First-principles data

r²SCAN run on AgGd2Ge2 (P4/mbm, tetragonal) (remark: another spin order may be lower) finished: total magnetic moment = 14.49 μB per formula unit
r²SCAN run on La2Pt2In (P4/mbm, tetragonal) finished: net magnetic moment = 0.00 μB/formula unit
PBE run on Mn2PBr (P3m1, trigonal) (remark: not the ground state) finished: total magnetic moment = 7.02 μB per formula unit
LDA run on CuCoNi2 (P-6m2, hexagonal) (remark: another spin order may be lower) finished: total magnetic moment per formula unit = 2.78 μB